In experiments on unstrained AuSn (B8_1, P63/mmc), the band gap is 0 eV (a metal, no gap). With DFT (PBEsol), we obtain for delta-AuSn [P63/mmc] (+2% uniaxial strain parallel to [1-100]) a calculated energy band gap of 0.00 eV.
With HSE06 hybrid DFT, we obtain for Sn4Te4SSe3 [Cm] a calculated energy band gap of 0.00 eV.
With DFT-LDA, we obtain for Sn5Ge3Si2 [Cm] a calculated energy band gap of 0.00 eV.
Calculations on C4H6N3NaO6 [P21/c] with r2SCAN+rVV10 yield a calculated energy band gap of 4.16 eV.
Calculations on MnSn2S4 [Imma] with HSE06 hybrid DFT yield a calculated energy band gap of 0.00 eV.
Calculations on CuBiSb [I4mm] (in the unit cell of CuInSb) with HSE06+D3(BJ) yield a calculated energy band gap of 0.00 eV.
With HSE06 hybrid DFT, we obtain for K15Sc7Ir8O30 [C2/m] a calculated energy band gap of 3.40 eV.
Calculations on Ca3Pd4Sn4 [I-43m] with r2SCAN meta-GGA yield a calculated energy band gap of 0.00 eV.
With PBE0, we obtain for MgCN2 [R-3m] (+0.75% shear strain between [11-20] and [1-100]) a calculated energy band gap of 5.91 eV.
With r2SCAN meta-GGA, we obtain for RhZn2Al [I-4m2] a calculated energy band gap of 0.00 eV.
Calculations on GeO (germanium(II) oxide) [P213] with vdW-DF-cx yield a calculated energy band gap of 2.39 eV.
Calculations on Mg2PdBi(110) surface [P4/mmm] (t_film = 4.6 Å) with r2SCAN+SOC yield a calculated energy band gap of 0.00 eV.
Calculations on hexagonal cerium orthophosphate with HSE06 hybrid DFT yield a calculated energy band gap of 4.71 eV.
Calculations on CsLaLuF7 [Amm2] with TPSS yield a calculated energy band gap of 6.73 eV.
With r2SCAN meta-GGA, we obtain for AgIr7 [P4/mmm] (biaxially strained by -1% in the (110) plane) a calculated energy band gap of 0.00 eV.
Calculations on strontiofluorite (strontium difluoride) (based on the r2SCAN crystal structure) with HLE17 yield a calculated energy band gap of 9.03 eV.
Calculations on Cu3TaSe2S2 [Cmm2] with DD-RSH-CAM with spin-orbit coupling yield a calculated energy band gap of 3.08 eV.
Calculations on Pd2B [Pnnm] with r2SCAN meta-GGA yield a calculated energy band gap of 0.00 eV.
Calculations on Li3USn2S6 [C2/m] with HSE06 hybrid DFT yield a calculated energy band gap of 1.46 eV.
Calculations on Fr2NaLuCl6 [Fm-3m] with r2SCAN+rVV10 yield a calculated energy band gap of 5.97 eV.
In the lab, SnSe2 (P-3m1) shows a band gap of 1.02 eV. With r2SCAN+D3(BJ), we obtain for 1T-tin(IV) selenide [P-3m1] a calculated energy band gap of 0.92 eV.
With rev-vdW-DF2, we obtain for Be4Si2O7(OH)2 [Cmc21] a calculated energy band gap of 5.85 eV.
Calculations on InAuNiSn [P3m1] with r2SCAN meta-GGA yield a calculated energy band gap of 0.00 eV.
Calculations on MgInSn2Se5 [Cmc21] with HSE06 hybrid DFT yield a calculated energy band gap of 0.00 eV.